DFT results

| Formula | Symmetry | Theory | Remark | Pugh's ratio B/G | Longitudinal wave velocity [km/s] | Shear-wave speed cs [km/s] | Debye-averaged speed of sound [km/s] | Debye temperature [K] | κ_min [W m-1 K-1] | experimental value |
|---|---|---|---|---|---|---|---|---|---|---|
| C8H12Br4 | P21/c | r2SCAN+rVV10 | - | 2.17 | 2.85 | 1.52 | 1.70 | 223 | 0.64 | - |
| YFeO3 | P63/mmc | r2SCAN+U | - | 2.38 | 7.33 | 3.80 | 4.26 | 544 | 1.5 | YFeO3 (Pnma): longitudinal speed of sound = 6.9 km/s (single crystal), transverse speed of sound = 4000 m/s |
| LaZn2Ge2 | P4/nmm | r²SCAN | metallic, and in good metals electrons carry most of the heat | 2.23 | 4.26 | 2.26 | 2.52 | 277 | 0.66 | - |
| Bi14WO24 | I4/m | r²SCAN | metallic, and in good metals electrons carry most of the heat | 1.69 | 3.23 | 1.86 | 2.06 | 242 | 0.60 | - |